Computed values

tetragonal CaCoNiSi2 (I-4m2, no. 119) by linear response in PBEsol => electron-phonon coupling λ 0.23
tetragonal Ho4SnTe3 (I4/mmm, no. 139) by linear response in r²SCAN => electron-phonon coupling λ 0.35
trigonal Ba6Pd2Ag (P-31m, no. 162) by linear response in r²SCAN => electron-phonon coupling λ 0.202
orthorhombic BaCd4Ge2 (Cmmm, no. 65) by linear response in PBEsol => electron-phonon coupling λ 0.40